According to DFT (r2SCAN), K2GeH2 (No. 2) (wavelength: 555, thickness: 200) has a redness a* of 10, a yellowness b* of 3, a chroma C* of 11, a share of sunlight that a flat surface absorbs of 70 %, a transmittance of daylight through a film 200 nm thick of 8 % and a width of the hyperbolic range of photon energy of 0.20 eV.